Calculated properties

Compound & Space group & System & Functional & Remark & Result \\
\hline
Sn$_4$SbTe$_2$Se & P2/m, No. 10 & - & r2SCAN+rVV10 & - & reflectance (λ = 450 nm) 72 %; reflectance (λ = 550 nm) 71 %; reflectance (λ = 633 nm) 73 %; reflectance (λ = 650 nm) 73 % \\
Ga2AlSb3 & I-4m2 & O on Sb's site, site 4f at 0 0.5 0.58 & r2SCAN+rVV10 with HSE06 band edges & - & zero-phonon line for electron capture in charge state 0 0.68 eV; Franck-Condon shift d$_{FC}$ for capture of an electron by a center of charge 0 0.32 eV; ⟨ħω⟩ (e⁻ capture, initial q = 0) 20 meV; configuration-coordinate crossing-point barrier for electron capture by the 0 charge state 0.10 eV; photoluminescence peak energy for radiative recombination of a conduction-band electron with the defect in charge state 0 0.36 eV; PL FWHM (300 K, electron capture, initial charge 0) 0.31 eV \\
Ba$_2$ZnBiP & P2$_1$/m, No. 11 & - & r2SCAN shifted to the HSE06 gap + spin-orbit coupling & - & computed onset energy in excess of the band gap E$_g$ 0.29 eV; direct absorption edge (α = 10 μm⁻¹) 1.44 eV; 589 nm absorption coefficient due to k-conserving transitions 33 per μm; theoretical maximum power conversion efficiency of a 0.5 μm thick solar cell from direct absorption 17.6 % \\
Mg2CrV3S8 & R-3m & - & r2SCAN + spin-orbit coupling & - & orbital moment μ$_L$ of V for spins parallel to the c axis -0.035 Bohr magnetons; m$_{orb}$(V) for M ∥ a -0.026 Bohr magnetons \\
Pb$_2$Ti$_3$O$_8$ & C2/m, No. 12 & +1.5% biaxial strain parallel to (010) & DFT-PBEsol & - & lowest ω$_{opt}$(Γ) (< 0 if imaginary) 71.79 cm⁻¹; average ε$_∞$ 6.224; static refractive index n(0) averaged over directions 2.495 \\
TaN (10$\bar{1}$0) [P$\bar{6}$m2] on hexagonal CuAlO$_2$ (10$\bar{1}$0) & - & - & r2SCAN+rVV10 & this method failed a lab check: work of separation & work per unit area to separate the interface into two free surfaces 1.18 J m⁻² \\
Cu3SbTe2S2 & Cmm2 & - & DFT (LDA) & - & density of electronic states g(E) within roughly 0.4 eV on either side of the Fermi level 0.515 states/eV per atom \\
AgGaSO & Pc, No. 7 & ordered P1 structure with 50% unlike-atom pairs & DFT (r2SCAN) & - & threshold energy for strong absorption (10 per micrometer) 2.545 eV; R at 589 nm 19.53 %; index of refraction n for 589 nm light 2.570; index of refraction n for 193 nm light 2.273; 193 nm extinction coefficient 1.241 \\